First-principles data

tetragonal Nb3O10Sr4 (I4/mmm, tetragonal) (u: 3.1, j: 0.0, double counting: following, bands: pbesol, kelvin: 600) was studied in PBEsol+DMFT at 600 K with U = 3.1 eV and J = 0 eV, paramagnetic, where its DMFT bandgap Eg in the PM phase equals 0.0 eV, its DMFT mass renormalization equals 1.23, its γ_DMFT per f.u. equals 14.6 mJ/(mol K²), its maximum single-axis long-lived local moment of the paramagnetic phase from DMFT equals 0.19 Bohr magnetons and its max. local √⟨m_z²⟩ (DMFT) equals 1.42 Bohr magnetons.

Within PBEsol+DMFT at 600 K with a fixed double counting, paramagnetic, orthorhombic CNb3Si (Cmcm, orthorhombic) is found to have a DMFT bandgap Eg in the PM phase of 0.0 eV, a DMFT mass renormalization of 1.08, a γ_DMFT per f.u. of 6.9 mJ/(mol K²), a max. local √⟨m_z²⟩ (DMFT) of 1.71 Bohr magnetons and a maximum single-axis long-lived local moment of the paramagnetic phase from DMFT of 0.10 Bohr magnetons.

BaRh5As3 (Cmcm) was studied in r²SCAN+DMFT at 600 K with a fixed double counting, paramagnetic, where its DMFT bandgap Eg in the PM phase equals 0.0 eV, its DMFT mass renormalization equals 1.14, its γ_DMFT per f.u. equals 10.9 mJ/(mol K²), its max. local √⟨m_z²⟩ (DMFT) equals 1.20 Bohr magnetons and its maximum single-axis long-lived local moment of the paramagnetic phase from DMFT equals 0.06 Bohr magnetons.

Within PBEsol+DMFT at 600 K with a fixed double counting, paramagnetic, tetragonal S2Ta3 (I4/mmm, tetragonal) is found to have a DMFT bandgap Eg in the PM phase of 0.0 eV, a DMFT mass renormalization of 1.07, a γ_DMFT per f.u. of 4.9 mJ/(mol K²), an instantaneous local moment (DFT+DMFT) of 1.651 Bohr magnetons and a long-time μ_loc (DMFT) of 0.03 Bohr magnetons.

orthorhombic AlCo3Mn2 (Cmmm, orthorhombic) (j: 0.38, double counting: fixed, bands: r2scan, kelvin: 600) was studied in r²SCAN+DMFT at 600 K with J = 0.38 eV and a fixed double counting, paramagnetic, where its DMFT bandgap Eg in the PM phase equals 0.0 eV, its maximum single-axis long-lived local moment of the paramagnetic phase from DMFT equals 0.90 Bohr magnetons and its max. local √⟨m_z²⟩ (DMFT) equals 1.98 Bohr magnetons.

Within r²SCAN+DMFT at 600 K with a fixed double counting, paramagnetic, orthorhombic B4Ca2FeRh4 (Fmmm, orthorhombic) (double counting: fixed, bands: r2scan, kelvin: 600) is found to have a DMFT bandgap Eg in the PM phase of 0.0 eV, a maximum single-axis long-lived local moment of the paramagnetic phase from DMFT of 1.04 Bohr magnetons and a max. local √⟨m_z²⟩ (DMFT) of 1.88 Bohr magnetons.